With DFT (r2SCAN), we obtain for ScPd2Pt5 (I4/mmm) a free-carrier plasma energy without interband screening of 4.39 eV, a lowest unscreened intraband plasma energy over electric-field directions of 3.09 eV, a localized surface plasmon resonance quality factor −ε$_{1}$/ε$_{2}$ at 633 nm of 0.41, a solar absorptance α$_{s}$ (opaque) of 30 %, a luminous transmittance T$_{lum}$ for a 10 nm thin film of 15 % and a hyperbolic bandwidth of 0.00 eV.
With DFT (r2SCAN), we obtain for Ca3Ag2In4 (C2/m) a free-carrier plasma energy without interband screening of 3.74 eV, a lowest unscreened intraband plasma energy over electric-field directions of 2.98 eV, a lowest plasmon energy of 11.13 eV, a localized surface plasmon resonance quality factor −ε$_{1}$/ε$_{2}$ at 633 nm of 0.49, a solar absorptance α$_{s}$ (opaque) of 39 % and a luminous transmittance T$_{lum}$ for a 10 nm thin film of 26 %.
With DFT (r2SCAN), we obtain for ZrCu3Zn9 (C2/m) a free-carrier plasma energy without interband screening of 5.03 eV, a lowest unscreened intraband plasma energy over electric-field directions of 4.53 eV, a lowest plasmon energy of 13.20 eV, a localized surface plasmon resonance quality factor −ε$_{1}$/ε$_{2}$ at 633 nm of 0.44, a solar absorptance α$_{s}$ (opaque) of 35 % and a luminous transmittance T$_{lum}$ for a 10 nm thin film of 29 %.
Calculations on Mg3Ni2Si (Fd-3m) with DFT (r2SCAN) yield a free-carrier plasma energy without interband screening of 4.35 eV, a lowest plasmon energy of 15.81 eV, a localized surface plasmon resonance quality factor −ε$_{1}$/ε$_{2}$ at 633 nm of 0.36, a solar absorptance α$_{s}$ (opaque) of 37 %, a luminous transmittance T$_{lum}$ for a 10 nm thin film of 20 % and an average interband ε₂ between 800 and 2500 nm of 32.
With DFT (r2SCAN), we obtain for Sc$_{3}$Cu$_{4}$Ga$_{2}$ (C2/m, No. 12) a free-carrier plasma energy without interband screening of 4.23 eV, a lowest unscreened intraband plasma energy over electric-field directions of 3.49 eV, a lowest plasmon energy of 13.54 eV, a localized surface plasmon resonance quality factor −ε$_{1}$/ε$_{2}$ at 633 nm of 0.66, a solar absorptance α$_{s}$ (opaque) of 39 % and a luminous transmittance T$_{lum}$ for a 10 nm thin film of 41 %.
Calculations on TaAgAl$_{2}$ (P4/mmm, No. 123) with DFT (r2SCAN) yield a free-carrier plasma energy without interband screening of 4.85 eV, a lowest unscreened intraband plasma energy over electric-field directions of 4.65 eV, a lowest plasmon energy of 17.57 eV, a solar absorptance α$_{s}$ (opaque) of 49 %, a luminous transmittance T$_{lum}$ for a 10 nm thin film of 28 % and a hyperbolic bandwidth of 0.00 eV.
With DFT (r2SCAN), we obtain for Y$_{2}$AuIn (Amm2, No. 38) a free-carrier plasma energy without interband screening of 3.46 eV, a lowest unscreened intraband plasma energy over electric-field directions of 2.03 eV, a lowest plasmon energy of 12.25 eV, a localized surface plasmon resonance quality factor −ε$_{1}$/ε$_{2}$ at 633 nm of 0.41, a solar absorptance α$_{s}$ (opaque) of 44 % and a luminous transmittance T$_{lum}$ for a 10 nm thin film of 38 %.
Calculations on Sr$_{2}$RuZn$_{6}$ (P-3m1, No. 164) with DFT (r2SCAN) yield a free-carrier plasma energy without interband screening of 3.30 eV, a lowest unscreened intraband plasma energy over electric-field directions of 3.23 eV, a lowest plasmon energy of 11.38 eV, a localized surface plasmon resonance quality factor −ε$_{1}$/ε$_{2}$ at 633 nm of 0.30, a solar absorptance α$_{s}$ (opaque) of 36 % and a luminous transmittance T$_{lum}$ for a 10 nm thin film of 24 %.
With DFT (r2SCAN), we obtain for La$_{2}$Pd$_{3}$Sb (P6$_{3}$/mmc, No. 194) a free-carrier plasma energy without interband screening of 2.12 eV, a lowest unscreened intraband plasma energy over electric-field directions of 0.50 eV, a lowest plasmon energy of 10.77 eV, a solar absorptance α$_{s}$ (opaque) of 49 %, a luminous transmittance T$_{lum}$ for a 10 nm thin film of 19 % and a hyperbolic bandwidth of 0.10 eV.
Calculations on SrCu$_{4}$Al$_{8}$ (I4/mmm, No. 139) with DFT (r2SCAN) yield a free-carrier plasma energy without interband screening of 4.66 eV, a lowest unscreened intraband plasma energy over electric-field directions of 4.60 eV, a lowest plasmon energy of 15.33 eV, a localized surface plasmon resonance quality factor −ε$_{1}$/ε$_{2}$ at 633 nm of 0.15, a solar absorptance α$_{s}$ (opaque) of 32 % and a luminous transmittance T$_{lum}$ for a 10 nm thin film of 11 %.
Calculations on CaCuGa4 (Cmcm) with DFT (r2SCAN) yield a free-carrier plasma energy without interband screening of 5.53 eV, a lowest unscreened intraband plasma energy over electric-field directions of 5.17 eV, a lowest plasmon energy of 13.62 eV, a localized surface plasmon resonance quality factor −ε$_{1}$/ε$_{2}$ at 633 nm of 0.67, a solar absorptance α$_{s}$ (opaque) of 27 % and a luminous transmittance T$_{lum}$ for a 10 nm thin film of 15 %.
Calculations on La3Ag2Ga7 (R-3m) with DFT (r2SCAN) yield a free-carrier plasma energy without interband screening of 3.58 eV, a lowest unscreened intraband plasma energy over electric-field directions of 3.16 eV, a lowest plasmon energy of 12.79 eV, a localized surface plasmon resonance quality factor −ε$_{1}$/ε$_{2}$ at 633 nm of 0.11, a solar absorptance α$_{s}$ (opaque) of 37 % and a luminous transmittance T$_{lum}$ for a 10 nm thin film of 14 %.
With DFT (r2SCAN), we obtain for Ti$_{2}$Nb$_{3}$Mo$_{4}$ (P-3m1, No. 164) a free-carrier plasma energy without interband screening of 4.94 eV, a lowest unscreened intraband plasma energy over electric-field directions of 4.86 eV, a lowest plasmon energy of 10.95 eV, a localized surface plasmon resonance quality factor −ε$_{1}$/ε$_{2}$ at 633 nm of 0.11, a solar absorptance α$_{s}$ (opaque) of 33 % and a luminous transmittance T$_{lum}$ for a 10 nm thin film of 17 %.
Calculations on LaAu$_{2}$Ge$_{2}$ (P4/nmm, No. 129) with DFT (r2SCAN) yield a free-carrier plasma energy without interband screening of 4.39 eV, a lowest unscreened intraband plasma energy over electric-field directions of 3.46 eV, a lowest plasmon energy of 12.86 eV, a solar absorptance α$_{s}$ (opaque) of 41 %, a luminous transmittance T$_{lum}$ for a 10 nm thin film of 21 % and a hyperbolic bandwidth of 0.00 eV.
With DFT (r2SCAN), we obtain for Pa$_{4}$OsRh$_{3}$ (Pmm2, No. 25) a free-carrier plasma energy without interband screening of 4.28 eV, a lowest unscreened intraband plasma energy over electric-field directions of 3.14 eV, a lowest plasmon energy of 14.33 eV, a solar absorptance α$_{s}$ (opaque) of 42 %, a luminous transmittance T$_{lum}$ for a 10 nm thin film of 19 % and a hyperbolic bandwidth of 0.00 eV.
With DFT (r2SCAN), we obtain for Ta4GaGeC2 (P-6m2) a free-carrier plasma energy without interband screening of 4.58 eV, a lowest unscreened intraband plasma energy over electric-field directions of 2.85 eV, a lowest plasmon energy of 21.74 eV, a solar absorptance α$_{s}$ (opaque) of 43 %, a luminous transmittance T$_{lum}$ for a 10 nm thin film of 27 % and a hyperbolic bandwidth of 0.00 eV.
Calculations on ScMo$_{3}$ (Immm, No. 71) with DFT (r2SCAN) yield a free-carrier plasma energy without interband screening of 5.47 eV, a lowest unscreened intraband plasma energy over electric-field directions of 4.89 eV, a lowest plasmon energy of 10.91 eV, a localized surface plasmon resonance quality factor −ε$_{1}$/ε$_{2}$ at 633 nm of 0.12, a solar absorptance α$_{s}$ (opaque) of 34 % and a luminous transmittance T$_{lum}$ for a 10 nm thin film of 14 %.
Calculations on Pd$_{5}$PbSi (P4/mmm, No. 123) with DFT (r2SCAN) yield a free-carrier plasma energy without interband screening of 3.36 eV, a lowest unscreened intraband plasma energy over electric-field directions of 3.28 eV, a localized surface plasmon resonance quality factor −ε$_{1}$/ε$_{2}$ at 633 nm of 0.37, a solar absorptance α$_{s}$ (opaque) of 36 %, a luminous transmittance T$_{lum}$ for a 10 nm thin film of 21 % and a hyperbolic bandwidth of 0.00 eV.
With DFT (r2SCAN), we obtain for TiGeSe (P4/nmm, No. 129) a free-carrier plasma energy without interband screening of 2.10 eV, a lowest unscreened intraband plasma energy over electric-field directions of 0.83 eV, a lowest plasmon energy of 19.63 eV, a solar absorptance α$_{s}$ (opaque) of 50 %, a luminous transmittance T$_{lum}$ for a 10 nm thin film of 19 % and a hyperbolic bandwidth of 0.28 eV.
Calculations on CaNi$_{4}$GeP$_{2}$ (P4/mmm, No. 123) with DFT (r2SCAN) yield a free-carrier plasma energy without interband screening of 4.36 eV, a lowest unscreened intraband plasma energy over electric-field directions of 3.38 eV, a lowest plasmon energy of 18.18 eV, a localized surface plasmon resonance quality factor −ε$_{1}$/ε$_{2}$ at 633 nm of 0.13, a solar absorptance α$_{s}$ (opaque) of 44 % and a luminous transmittance T$_{lum}$ for a 10 nm thin film of 36 %.
With DFT (r2SCAN), we obtain for In7Sn5 (Pmm2) a free-carrier plasma energy without interband screening of 7.64 eV, a lowest unscreened intraband plasma energy over electric-field directions of 7.25 eV, a lowest plasmon energy of 11.93 eV, a localized surface plasmon resonance quality factor −ε$_{1}$/ε$_{2}$ at 633 nm of 1.9, a solar absorptance α$_{s}$ (opaque) of 12 % and a luminous transmittance T$_{lum}$ for a 10 nm thin film of 12 %.
With DFT (r2SCAN), we obtain for beta-Rh$_{2}$As a free-carrier plasma energy without interband screening of 2.61 eV, a lowest unscreened intraband plasma energy over electric-field directions of 2.36 eV, a lowest plasmon energy of 23.39 eV, a solar absorptance α$_{s}$ (opaque) of 46 %, a luminous transmittance T$_{lum}$ for a 10 nm thin film of 22 % and a hyperbolic bandwidth of 0.00 eV.
Calculations on BaIn$_{2}$Sn$_{2}$ (I4/mmm, No. 139) with DFT (r2SCAN) yield a free-carrier plasma energy without interband screening of 5.75 eV, a lowest unscreened intraband plasma energy over electric-field directions of 2.10 eV, a lowest plasmon energy of 10.65 eV, a solar absorptance α$_{s}$ (opaque) of 38 %, a luminous transmittance T$_{lum}$ for a 10 nm thin film of 19 % and a hyperbolic bandwidth of 0.72 eV.
With DFT (r2SCAN), we obtain for YScAuIn (F-43m) a free-carrier plasma energy without interband screening of 3.90 eV, a lowest plasmon energy of 12.07 eV, a solar absorptance α$_{s}$ (opaque) of 49 %, a luminous transmittance T$_{lum}$ for a 10 nm thin film of 33 % and an average interband ε₂ between 800 and 2500 nm of 19.
Calculations on TiTa2V2B6 (Cmmm) with DFT (r2SCAN) yield a free-carrier plasma energy without interband screening of 3.85 eV, a lowest unscreened intraband plasma energy over electric-field directions of 3.60 eV, a lowest plasmon energy of 23.27 eV, a solar absorptance α$_{s}$ (opaque) of 43 %, a luminous transmittance T$_{lum}$ for a 10 nm thin film of 25 % and a hyperbolic bandwidth of 0.00 eV.
With DFT (r2SCAN), we obtain for CaMn3Ge2 (P63/mmc) a free-carrier plasma energy without interband screening of 3.38 eV, a lowest unscreened intraband plasma energy over electric-field directions of 3.25 eV, a lowest plasmon energy of 14.82 eV, a solar absorptance α$_{s}$ (opaque) of 54 %, a luminous transmittance T$_{lum}$ for a 10 nm thin film of 32 % and a hyperbolic bandwidth of 0.00 eV.
With DFT (r2SCAN), we obtain for TlCa2N (Cmcm) a free-carrier plasma energy without interband screening of 3.11 eV, a lowest unscreened intraband plasma energy over electric-field directions of 0.51 eV, a lowest plasmon energy of 5.58 eV, a solar absorptance α$_{s}$ (opaque) of 50 %, a luminous transmittance T$_{lum}$ for a 10 nm thin film of 49 % and a hyperbolic bandwidth of 1.27 eV.
With DFT (r2SCAN), we obtain for Ti$_{2}$IrPdAl$_{2}$ (P-6m2, No. 187) a free-carrier plasma energy without interband screening of 3.34 eV, a lowest unscreened intraband plasma energy over electric-field directions of 3.08 eV, a lowest plasmon energy of 18.47 eV, a localized surface plasmon resonance quality factor −ε$_{1}$/ε$_{2}$ at 633 nm of 0.17, a solar absorptance α$_{s}$ (opaque) of 40 % and a luminous transmittance T$_{lum}$ for a 10 nm thin film of 23 %.
Calculations on Li2CuSn2 (I41/amd) with DFT (r2SCAN) yield a free-carrier plasma energy without interband screening of 5.07 eV, a lowest unscreened intraband plasma energy over electric-field directions of 4.65 eV, a lowest plasmon energy of 13.47 eV, a solar absorptance α$_{s}$ (opaque) of 43 %, a luminous transmittance T$_{lum}$ for a 10 nm thin film of 43 % and a hyperbolic bandwidth of 0.00 eV.
With DFT (r2SCAN), we obtain for spinel CuCr$_{2}$Se$_{4}$ a free-carrier plasma energy without interband screening of 2.05 eV, a lowest plasmon energy of 1.12 eV, a width of the transparent region above the plasmon frequency of 0.00 eV, a solar absorptance α$_{s}$ (opaque) of 64 %, a luminous transmittance T$_{lum}$ for a 10 nm thin film of 43 % and an average interband ε₂ between 800 and 2500 nm of 13.
Calculations on La$_{2}$Rh$_{4}$ZnSn$_{3}$ (P-4m2, No. 115) with DFT (r2SCAN) yield a free-carrier plasma energy without interband screening of 3.57 eV, a lowest unscreened intraband plasma energy over electric-field directions of 2.61 eV, a lowest plasmon energy of 13.18 eV, a localized surface plasmon resonance quality factor −ε$_{1}$/ε$_{2}$ at 633 nm of 0.02, a solar absorptance α$_{s}$ (opaque) of 43 % and a luminous transmittance T$_{lum}$ for a 10 nm thin film of 27 %.
Calculations on Pd$_{2}$Au$_{2}$Zn (C2/m, No. 12) with DFT (r2SCAN) yield a free-carrier plasma energy without interband screening of 6.22 eV, a lowest unscreened intraband plasma energy over electric-field directions of 5.54 eV, a localized surface plasmon resonance quality factor −ε$_{1}$/ε$_{2}$ at 633 nm of 0.49, a solar absorptance α$_{s}$ (opaque) of 33 %, a luminous transmittance T$_{lum}$ for a 10 nm thin film of 31 % and a hyperbolic bandwidth of 0.00 eV.